{"formula": "Na3BiO3", "sg": "I-43m, cubic", "xc": "r²SCAN", "volume of the conventional unit cell [Å³]": 886.5, "number of formula units Z": 8}
{"formula": "VOs2", "sg": "P-6, hexagonal", "xc": "r²SCAN", "volume of the conventional unit cell (18 atoms) [Å³]": 249.7}
{"formula": "HfVSn2S8", "sg": "P3m1, trigonal", "xc": "rev-vdW-DF2", "volume of the conventional unit cell (Z = 1) [Å³]": 256.4}
{"formula": "BP", "sg": "R3m", "xc": "rVV10", "volume of the conventional unit cell (hexagonal axes, Z = 3) [Å³]": 100.2}
{"formula": "Sc13Ga2", "sg": "P-1, triclinic", "xc": "r²SCAN", "volume of the conventional unit cell [Å³]": 350.4, "number of formula units Z": 1, "volume per atom [Å³]": 23.36}
{"formula": "Sc6Ta3C8Br", "sg": "P-3m1", "xc": "r²SCAN", "volume of the conventional unit cell (18 atoms) [Å³]": 231.8}
{"formula": "TaHf2NbSi4", "sg": "Pmmm", "xc": "PBEsol", "volume of the conventional unit cell (8 atoms) [Å³]": 129.4, "volume per atom [Å³]": 16.17}
{"formula": "GeSiO4", "sg": "C2, monoclinic", "xc": "PET-OMat-S+D3(BJ) (machine-learned potential)", "volume of the conventional unit cell [Å³]": 364.8, "number of formula units Z": 4, "volume per atom [Å³]": 15.20}
{"formula": "ZrRu2O7", "sg": "P21/c, monoclinic", "xc": "r2SCAN+rVV10", "volume of the conventional unit cell [Å³]": 872.8, "number of atoms in the cell": 80}
{"formula": "In2Al2PAs3", "sg": "Pmm2", "xc": "r2SCAN+D4", "volume of the conventional unit cell (8 atoms) [Å³]": 196.5, "volume per atom [Å³]": 24.56}
{"formula": "LiB", "sg": "P63/mmc", "xc": "r2SCAN+rVV10", "volume of the conventional unit cell [Å³]": 43.00, "number of formula units Z": 2, "volume per atom [Å³]": 10.75}
{"formula": "TaNiB2", "sg": "Pnma, orthorhombic", "xc": "PBE", "volume of the conventional unit cell [Å³]": 154.1, "number of atoms in the cell": 16, "volume per atom [Å³]": 9.630}